Calculated properties

compound  space group  method  result
CdSn4Se2Te3  R3m  PBEsol  volume of the conventional unit cell (hexagonal axes) 848.4 Å³; number of atoms in the cell 30; volume per atom 28.28 Å³
Y2BeS4  Pnma  r2SCAN  unit cell volume 635.6 Å³; number of formula units Z 4
GaVMn2  Fm-3m  r2SCAN  unit cell volume (16 atoms) 221.6 Å³
Bi4Au4O4SeS3  Imm2  PBEsol  volume of the unit cell (Z = 2) 583.6 Å³; volume per atom 18.24 Å³
Ti2As  Pnma  PBEsol  cell volume (Z = 4) 186.5 Å³
chalcopyrite CdSnAs2  I-42d  r2SCAN  unit-cell volume (16 atoms) 454.4 Å³; volume per atom 28.40 Å³
Bi2O2S  I4/mmm  PET-OMAD-S (machine-learned potential)  conventional cell volume 173.6 Å³; number of formula units Z 2
InAuEu  Pnma  PBE+U  conventional cell volume 317.5 Å³; number of formula units Z 4